First-principles data

r²SCAN gives the Lu-Pt compound Lu5Pt3 (space group P6_3/mcm) a bare intraband plasma frequency ħω_p of 2.83 eV, a minimum unscreened plasma energy over polarizations of 2.46 eV, an energy of the lowest-lying plasmon of 13.54 eV, a Q_LSP (−ε′/ε″) at 633 nm of 0.27, a solar energy absorption of an opaque layer of 41 % and a daylight transmittance of a 10 nm film of 27 %.
r²SCAN gives the Ba-Au-Al compound BaAu4Al (space group C2/m) a bare intraband plasma frequency ħω_p of 3.91 eV, a minimum unscreened plasma energy over polarizations of 3.59 eV, a Q_LSP (−ε′/ε″) at 633 nm of 0.35, a solar energy absorption of an opaque layer of 38 %, a daylight transmittance of a 10 nm film of 28 % and a width of the photon-energy range with hyperbolic dispersion of 0.00 eV.
r²SCAN predicts that the Mg-Pd-Zn compound MgPdZn (space group Imma) has a bare intraband plasma frequency ħω_p of 6.06 eV, a minimum unscreened plasma energy over polarizations of 4.15 eV, an energy of the lowest-lying plasmon of 11.65 eV, a Q_LSP (−ε′/ε″) at 633 nm of 0.71, a solar energy absorption of an opaque layer of 30 % and a daylight transmittance of a 10 nm film of 33 %.
r²SCAN predicts that Y2Rh5Zn5 (space group Pmmm) has a bare intraband plasma frequency ħω_p of 4.24 eV, a minimum unscreened plasma energy over polarizations of 2.79 eV, an energy of the lowest-lying plasmon of 13.19 eV, a Q_LSP (−ε′/ε″) at 633 nm of 0.49, a solar energy absorption of an opaque layer of 36 % and a daylight transmittance of a 10 nm film of 25 %.
r²SCAN gives the Nb-Pd-Au compound Nb5Pd4Au (space group P4/mmm) a bare intraband plasma frequency ħω_p of 5.89 eV, a minimum unscreened plasma energy over polarizations of 5.12 eV, an energy of the lowest-lying plasmon of 12.14 eV, a Q_LSP (−ε′/ε″) at 633 nm of 0.72, a solar energy absorption of an opaque layer of 32 % and a daylight transmittance of a 10 nm film of 25 %.
r²SCAN gives the Ti-Pd-Pt-Cu compound TiPdPtCu (space group I-4m2) a bare intraband plasma frequency ħω_p of 4.37 eV, a minimum unscreened plasma energy over polarizations of 3.53 eV, an energy of the lowest-lying plasmon of 10.89 eV, a solar energy absorption of an opaque layer of 43 %, a daylight transmittance of a 10 nm film of 16 % and a width of the photon-energy range with hyperbolic dispersion of 0.27 eV.
r²SCAN gives the Y-Zr-Ga compound YZrGa4 (space group Immm) a bare intraband plasma frequency ħω_p of 3.88 eV, a minimum unscreened plasma energy over polarizations of 3.60 eV, an energy of the lowest-lying plasmon of 14.71 eV, a solar energy absorption of an opaque layer of 48 %, a daylight transmittance of a 10 nm film of 25 % and a width of the photon-energy range with hyperbolic dispersion of 0.00 eV.
r²SCAN gives YPdAuIn (space group F-43m) a bare intraband plasma frequency ħω_p of 5.95 eV, an energy of the lowest-lying plasmon of 12.02 eV, a Q_LSP (−ε′/ε″) at 633 nm of 1.4, a solar energy absorption of an opaque layer of 30 %, a daylight transmittance of a 10 nm film of 53 % and a mean ε2 over 800–2500 nm (interband only, no Drude term) of 36.
r²SCAN predicts that the Ba-Sr-Al-Sn compound BaSr2Al2Sn2 (space group Immm) has a bare intraband plasma frequency ħω_p of 2.19 eV, a minimum unscreened plasma energy over polarizations of 0.78 eV, an energy of the lowest-lying plasmon of 0.63 eV, an interband absorption onset energy of 0.77 eV, a width of the transparency window above the plasmon of 0.14 eV and a solar energy absorption of an opaque layer of 58 %.
r²SCAN predicts that the Nb-Co-Au compound Nb2CoAu (space group P4/mmm) has a bare intraband plasma frequency ħω_p of 5.32 eV, a minimum unscreened plasma energy over polarizations of 3.93 eV, an energy of the lowest-lying plasmon of 12.74 eV, a Q_LSP (−ε′/ε″) at 633 nm of 0.15, a solar energy absorption of an opaque layer of 36 % and a daylight transmittance of a 10 nm film of 19 %.
r²SCAN predicts that the Zr-Ti-Co compound ZrTiCo2 (space group Cmcm) has a bare intraband plasma frequency ħω_p of 4.24 eV, a minimum unscreened plasma energy over polarizations of 4.15 eV, an energy of the lowest-lying plasmon of 15.34 eV, a solar energy absorption of an opaque layer of 48 %, a daylight transmittance of a 10 nm film of 22 % and a width of the photon-energy range with hyperbolic dispersion of 0.00 eV.
r²SCAN gives the Mg-Pd-Au compound MgPd6Au5 (space group Cmmm) a bare intraband plasma frequency ħω_p of 5.30 eV, a minimum unscreened plasma energy over polarizations of 5.23 eV, a Q_LSP (−ε′/ε″) at 633 nm of 0.53, a solar energy absorption of an opaque layer of 36 %, a daylight transmittance of a 10 nm film of 28 % and a width of the photon-energy range with hyperbolic dispersion of 0.00 eV.
r²SCAN gives the Mn-Pd-Zn-Ga compound MnPdZnGa (space group F-43m) a bare intraband plasma frequency ħω_p of 6.64 eV, an energy of the lowest-lying plasmon of 14.09 eV, a Q_LSP (−ε′/ε″) at 633 nm of 0.40, a solar energy absorption of an opaque layer of 40 %, a daylight transmittance of a 10 nm film of 46 % and a mean ε2 over 800–2500 nm (interband only, no Drude term) of 9.5.
r²SCAN gives B2NbO6Yb (space group R-3) a bare intraband plasma frequency ħω_p of 0.67 eV, an energy of the lowest-lying plasmon of 0.73 eV, a width of the transparency window above the plasmon of 3.93 eV, a solar energy absorption of an opaque layer of 90 %, a daylight transmittance of a 10 nm film of 95 % and a mean ε2 over 800–2500 nm (interband only, no Drude term) of 1.0.
r²SCAN predicts that the Ca-Au-Zn compound Ca3AuZn3 (space group C2/m) has a bare intraband plasma frequency ħω_p of 3.70 eV, a minimum unscreened plasma energy over polarizations of 2.60 eV, an energy of the lowest-lying plasmon of 10.88 eV, a Q_LSP (−ε′/ε″) at 633 nm of 1.1, a solar energy absorption of an opaque layer of 29 % and a daylight transmittance of a 10 nm film of 41 %.
r²SCAN predicts that the Sc-Ir-In compound Sc3Ir2In (space group P4/mmm) has a bare intraband plasma frequency ħω_p of 3.78 eV, a minimum unscreened plasma energy over polarizations of 3.48 eV, an energy of the lowest-lying plasmon of 12.31 eV, a Q_LSP (−ε′/ε″) at 633 nm of 0.19, a solar energy absorption of an opaque layer of 44 % and a daylight transmittance of a 10 nm film of 31 %.
r²SCAN predicts that Nb2RuTe4 (niobium ruthenium telluride) (space group C2/m) has a bare intraband plasma frequency ħω_p of 2.16 eV, a minimum unscreened plasma energy over polarizations of 2.01 eV, an energy of the lowest-lying plasmon of 19.38 eV, a solar energy absorption of an opaque layer of 54 %, a daylight transmittance of a 10 nm film of 28 % and a width of the photon-energy range with hyperbolic dispersion of 0.00 eV.
r²SCAN gives NbReSi (niobium rhenium silicide) (space group P-62m) a bare intraband plasma frequency ħω_p of 2.86 eV, a minimum unscreened plasma energy over polarizations of 2.14 eV, a solar energy absorption of an opaque layer of 45 %, a daylight transmittance of a 10 nm film of 14 % and a mean ε2 over 800–2500 nm (interband only, no Drude term) of 31.
r²SCAN predicts that RuRhInSn (space group Pmmm) has a bare intraband plasma frequency ħω_p of 4.22 eV, a minimum unscreened plasma energy over polarizations of 3.90 eV, an energy of the lowest-lying plasmon of 16.61 eV, a solar energy absorption of an opaque layer of 47 %, a daylight transmittance of a 10 nm film of 26 % and a width of the photon-energy range with hyperbolic dispersion of 0.00 eV.
r²SCAN gives ScAuGa2 (space group Cmcm) a bare intraband plasma frequency ħω_p of 4.08 eV, a minimum unscreened plasma energy over polarizations of 3.73 eV, an energy of the lowest-lying plasmon of 14.00 eV, a solar energy absorption of an opaque layer of 43 %, a daylight transmittance of a 10 nm film of 18 % and a width of the photon-energy range with hyperbolic dispersion of 0.00 eV.
r²SCAN predicts that the Ba-Mg-Au-Sn compound BaMgAuSn2 (space group I-4m2) has a bare intraband plasma frequency ħω_p of 4.11 eV, a minimum unscreened plasma energy over polarizations of 3.78 eV, an energy of the lowest-lying plasmon of 11.60 eV, a solar energy absorption of an opaque layer of 50 %, a daylight transmittance of a 10 nm film of 27 % and a width of the photon-energy range with hyperbolic dispersion of 0.00 eV.
r²SCAN gives the Ti-Mn-Co compound TiMn3Co4 (space group Im-3m) a bare intraband plasma frequency ħω_p of 4.28 eV, an energy of the lowest-lying plasmon of 9.37 eV, a solar energy absorption of an opaque layer of 47 %, a daylight transmittance of a 10 nm film of 18 % and a mean ε2 over 800–2500 nm (interband only, no Drude term) of 19.
r²SCAN gives the Sc-Pd-Ga compound Sc2PdGa9 (space group P4/mmm) a bare intraband plasma frequency ħω_p of 5.04 eV, a minimum unscreened plasma energy over polarizations of 4.33 eV, an energy of the lowest-lying plasmon of 14.35 eV, a Q_LSP (−ε′/ε″) at 633 nm of 0.39, a solar energy absorption of an opaque layer of 29 % and a daylight transmittance of a 10 nm film of 12 %.
r²SCAN predicts that NbSb2SiTi4 (space group I4/mcm) has a bare intraband plasma frequency ħω_p of 2.64 eV, a minimum unscreened plasma energy over polarizations of 2.21 eV, an energy of the lowest-lying plasmon of 18.49 eV, a Q_LSP (−ε′/ε″) at 633 nm of 0.09, a solar energy absorption of an opaque layer of 45 % and a daylight transmittance of a 10 nm film of 29 %.